DFT results

Ag5VO4F2 (space group Amm2), electrons / HSE06+SOC / Seebeck coefficient at 900 K (doping 1e+18 per cm³) -665 μV/K / Seebeck coefficient at 900 K (doping 1e+19 per cm³) -467 μV/K / Seebeck coefficient at 900 K (doping 1e+20 per cm³) -271 μV/K / Seebeck coefficient at 900 K (doping 1e+21 per cm³) -95 μV/K
cubic Zr3N4, n-type carriers / HSE06+SOC / Seebeck coefficient at 900 K (doping 1e+18 per cm³) -580 μV/K / Seebeck coefficient at 900 K (doping 1e+19 per cm³) -383 μV/K / Seebeck coefficient at 900 K (doping 1e+20 per cm³) -196 μV/K / Seebeck coefficient at 900 K (doping 1e+21 per cm³) -65 μV/K
parkerite-type Bi2Rh3S2, p-type conduction / r2SCAN+SOC (remark: The undoped crystal's own electrons and holes change the coefficient by 10 μV/K or more up to 10²¹ per cm³ at 300 K, up to 10²¹ at 600 K and up to 10²¹ at 900 K, and the second set's often at heavier doping and lower temperature too. Those values, of which some even have their sign reversed, hang on the overlap, and on giving electrons and holes the same relaxation time. r2SCAN can close a real gap) / Seebeck coefficient at 900 K (doping 1e+18 per cm³) 1 μV/K / Seebeck coefficient at 900 K (doping 1e+19 per cm³) 1 μV/K / Seebeck coefficient at 900 K (doping 1e+20 per cm³) 1 μV/K / Seebeck coefficient at 900 K (doping 1e+21 per cm³) -3 μV/K
LiBaGe2 (space group Pnma), holes / HSE06+SOC / Seebeck coefficient at 900 K (doping 1e+18 per cm³) 3 μV/K / Seebeck coefficient at 900 K (doping 1e+19 per cm³) 3 μV/K / Seebeck coefficient at 900 K (doping 1e+20 per cm³) 2 μV/K / Seebeck coefficient at 900 K (doping 1e+21 per cm³) -1 μV/K
Li3B7O12 (space group P-1), n-type carriers / r2SCAN+SOC / Seebeck coefficient at 900 K (doping 1e+18 per cm³) -598 μV/K / Seebeck coefficient at 900 K (doping 1e+19 per cm³) -400 μV/K / Seebeck coefficient at 900 K (doping 1e+20 per cm³) -210 μV/K / Seebeck coefficient at 900 K (doping 1e+21 per cm³) -57 μV/K
AgTlSe (space group Pnma), n-type carriers / HSE06+SOC / Seebeck coefficient at 900 K (doping 1e+18 per cm³) -563 μV/K / Seebeck coefficient at 900 K (doping 1e+19 per cm³) -406 μV/K / Seebeck coefficient at 900 K (doping 1e+20 per cm³) -225 μV/K / Seebeck coefficient at 900 K (doping 1e+21 per cm³) -100 μV/K
BeK4P2 (space group R-3m), n-type carriers / r2SCAN+SOC / Seebeck coefficient at 900 K (doping 1e+18 per cm³) -498 μV/K / Seebeck coefficient at 900 K (doping 1e+19 per cm³) -302 μV/K / Seebeck coefficient at 900 K (doping 1e+20 per cm³) -130 μV/K
inverse perovskite AlSc3C, p-type conduction / r2SCAN+SOC (remark: The undoped crystal's own electrons and holes change the coefficient by 10 μV/K or more up to 10²⁰ per cm³ at 300 K, up to 10²¹ at 600 K and up to 10²¹ at 900 K, and the second set's often at heavier doping and lower temperature too. Those values, of which some even have their sign reversed, hang on the overlap, and on giving electrons and holes the same relaxation time. r2SCAN can close a real gap. HSE06 gives these bands no gap) / Seebeck coefficient at 900 K (doping 1e+18 per cm³) -22 μV/K / Seebeck coefficient at 900 K (doping 1e+19 per cm³) -21 μV/K / Seebeck coefficient at 900 K (doping 1e+20 per cm³) -10 μV/K / Seebeck coefficient at 900 K (doping 1e+21 per cm³) 81 μV/K
CoTaGe (space group Pnma), n-type carriers / r2SCAN+SOC (remark: The undoped crystal's own electrons and holes change the coefficient by 10 μV/K or more up to 10²¹ per cm³ at 300 K, up to 10²¹ at 600 K and up to 10²¹ at 900 K, and the second set's often at heavier doping and lower temperature too. Those values, of which some even have their sign reversed, hang on the overlap, and on giving electrons and holes the same relaxation time. HSE06 gives these bands no gap) / Seebeck coefficient at 900 K (doping 1e+18 per cm³) -13 μV/K / Seebeck coefficient at 900 K (doping 1e+19 per cm³) -13 μV/K / Seebeck coefficient at 900 K (doping 1e+20 per cm³) -15 μV/K / Seebeck coefficient at 900 K (doping 1e+21 per cm³) -33 μV/K
Zn2CsHP2O8 (space group Cmce), n-type carriers / r2SCAN+SOC / Seebeck coefficient at 900 K (doping 1e+18 per cm³) -552 μV/K / Seebeck coefficient at 900 K (doping 1e+19 per cm³) -356 μV/K / Seebeck coefficient at 900 K (doping 1e+20 per cm³) -171 μV/K
In5CuSe4S4 (space group P-42m), p-type conduction / HSE06+SOC / Seebeck coefficient at 900 K (doping 1e+18 per cm³) 787 μV/K / Seebeck coefficient at 900 K (doping 1e+19 per cm³) 608 μV/K / Seebeck coefficient at 900 K (doping 1e+20 per cm³) 410 μV/K / Seebeck coefficient at 900 K (doping 1e+21 per cm³) 214 μV/K
Cu2CdGeS4 (space group I-42m), holes / r2SCAN+SOC (remark: The undoped crystal's own electrons and holes change the coefficient by 10 μV/K or more up to 10¹⁹ per cm³ at 900 K, and the second set's often at heavier doping and lower temperature too. Those values hang on the gap, and on giving electrons and holes the same relaxation time. r2SCAN usually makes a gap too narrow. HSE06 gives these bands a gap of 1.60 eV) / Seebeck coefficient at 900 K (doping 1e+18 per cm³) 61 μV/K / Seebeck coefficient at 900 K (doping 1e+19 per cm³) 547 μV/K / Seebeck coefficient at 900 K (doping 1e+20 per cm³) 374 μV/K / Seebeck coefficient at 900 K (doping 1e+21 per cm³) 188 μV/K